DFT results

DFT (r2SCAN) gives half-Heusler ZrRuTe a S_vib(50 K) of 6.9 J/(mol K), a S_vib(100 K) of 29.1 J/(mol K), a S_vib(200 K) of 69.3 J/(mol K), a S_vib(298 K) of 96.6 J/(mol K), a S_vib(600 K) of 147.3 J/(mol K) and a S_vib(1000 K) of 185.1 J/(mol K). DFT (r2SCAN) gives hexagonal Ge1 Mn2 [P6_3/mmc] a S_vib(50 K) of 9.0 J/(mol K), a S_vib(100 K) of 32.4 J/(mol K), a S_vib(200 K) of 72.6 J/(mol K), a S_vib(298 K) of 99.9 J/(mol K), a S_vib(600 K) of 150.6 J/(mol K) and a S_vib(1000 K) of 188.4 J/(mol K). r2SCAN+U predicts that tetragonal Cu1 Mn1 O10 Te4 [P4_2/nbc] has a S_vib(50 K) of 37 J/(mol K), a S_vib(100 K) of 110 J/(mol K), a S_vib(200 K) of 251 J/(mol K), a S_vib(298 K) of 365 J/(mol K), a S_vib(600 K) of 606 J/(mol K) and a S_vib(1000 K) of 802 J/(mol K). DFT (r2SCAN) predicts that monoclinic Cu1 F2 Mo1 O3 [P2_1/m] has a S_vib(50 K) of 13.3 J/(mol K), a S_vib(100 K) of 42.0 J/(mol K), a S_vib(200 K) of 102.2 J/(mol K), a S_vib(298 K) of 151.2 J/(mol K), a S_vib(600 K) of 256.2 J/(mol K) and a S_vib(1000 K) of 340.9 J/(mol K). DFT (r2SCAN) gives monoclinic lutetium orthoniobate (LuNbO4) [C2/m] a S_vib(50 K) of 9.6 J/(mol K), a S_vib(100 K) of 33.6 J/(mol K), a S_vib(200 K) of 84.0 J/(mol K), a S_vib(298 K) of 126.0 J/(mol K), a S_vib(600 K) of 216.0 J/(mol K) and a S_vib(1000 K) of 288.6 J/(mol K). r2SCAN+U gives monoclinic Al1 Cr1 F6 In1 [C2] a S_vib(50 K) of 38.7 J/(mol K), a S_vib(100 K) of 89.1 J/(mol K), a S_vib(200 K) of 176.4 J/(mol K), a S_vib(298 K) of 245.7 J/(mol K), a S_vib(600 K) of 387.0 J/(mol K) and a S_vib(1000 K) of 497.7 J/(mol K). DFT (r2SCAN) predicts that M-dysprosium orthoniobate (DyNbO4) has a S_vib(50 K) of 7.2 J/(mol K), a S_vib(100 K) of 29.4 J/(mol K), a S_vib(200 K) of 78.0 J/(mol K), a S_vib(298 K) of 118.8 J/(mol K), a S_vib(600 K) of 207.6 J/(mol K) and a S_vib(1000 K) of 280.2 J/(mol K). DFT (r2SCAN) gives tetragonal tantalum monophosphide (TaP) [I4_1md] a S_vib(50 K) of 2.8 J/(mol K), a S_vib(100 K) of 12.4 J/(mol K), a S_vib(200 K) of 32.8 J/(mol K), a S_vib(298 K) of 48.8 J/(mol K), a S_vib(600 K) of 81.0 J/(mol K) and a S_vib(1000 K) of 106.0 J/(mol K). DFT (r2SCAN) predicts that SrC2-II [C2/c] has a S_vib(50 K) of 8.1 J/(mol K), a S_vib(100 K) of 26.1 J/(mol K), a S_vib(200 K) of 59.4 J/(mol K), a S_vib(298 K) of 82.8 J/(mol K), a S_vib(600 K) of 127.8 J/(mol K) and a S_vib(1000 K) of 163.2 J/(mol K). DFT (r2SCAN) gives orthorhombic bismuth vanadium tetraoxide (BiVO4) [Pbcn] a S_vib(50 K) of 16.2 J/(mol K), a S_vib(100 K) of 45.0 J/(mol K), a S_vib(200 K) of 97.8 J/(mol K), a S_vib(298 K) of 139.8 J/(mol K), a S_vib(600 K) of 229.2 J/(mol K) and a S_vib(1000 K) of 301.2 J/(mol K). DFT (r2SCAN) gives cubic Cs1 N2 V1 [Fd-3m] a S_vib(50 K) of 14.0 J/(mol K), a S_vib(100 K) of 36.0 J/(mol K), a S_vib(200 K) of 73.2 J/(mol K), a S_vib(298 K) of 102.0 J/(mol K), a S_vib(600 K) of 162.4 J/(mol K) and a S_vib(1000 K) of 210.8 J/(mol K). r2SCAN+rVV10 predicts that trigonal Cd1 Te5 Zn4 [P3m1] has a S_vib(50 K) of 78 J/(mol K), a S_vib(100 K) of 183 J/(mol K), a S_vib(200 K) of 331 J/(mol K), a S_vib(298 K) of 426 J/(mol K), a S_vib(600 K) of 597 J/(mol K) and a S_vib(1000 K) of 724 J/(mol K). DFT (r2SCAN) predicts that orthorhombic Ba1 O4 Tb2 [Pnma] has a S_vib(50 K) of 16.1 J/(mol K), a S_vib(100 K) of 53.2 J/(mol K), a S_vib(200 K) of 123.9 J/(mol K), a S_vib(298 K) of 179.9 J/(mol K), a S_vib(600 K) of 291.9 J/(mol K) and a S_vib(1000 K) of 378.7 J/(mol K). r2SCAN+U predicts that trigonal Mn2 O6 Zn1 [P-31m] has a S_vib(50 K) of 8.1 J/(mol K), a S_vib(100 K) of 35.1 J/(mol K), a S_vib(200 K) of 100.8 J/(mol K), a S_vib(298 K) of 161.1 J/(mol K), a S_vib(600 K) of 296.1 J/(mol K) and a S_vib(1000 K) of 405.0 J/(mol K). DFT (r2SCAN) gives shimazakiite-4O (dicalcium diborate) (Ca2B2O5) a S_vib(50 K) of 6.3 J/(mol K), a S_vib(100 K) of 31.5 J/(mol K), a S_vib(200 K) of 90.9 J/(mol K), a S_vib(298 K) of 142.2 J/(mol K), a S_vib(600 K) of 260.1 J/(mol K) and a S_vib(1000 K) of 362.7 J/(mol K). Experimentally, Ca2B2O5 (phase not stated) has a standard entropy of 34.7 cal/(mol K) (298 K). DFT (r2SCAN) predicts that DyPt3B [P4mm] has a S_vib(50 K) of 26.5 J/(mol K), a S_vib(100 K) of 73.0 J/(mol K), a S_vib(200 K) of 138.0 J/(mol K), a S_vib(298 K) of 181.5 J/(mol K), a S_vib(600 K) of 264.0 J/(mol K) and a S_vib(1000 K) of 327.0 J/(mol K).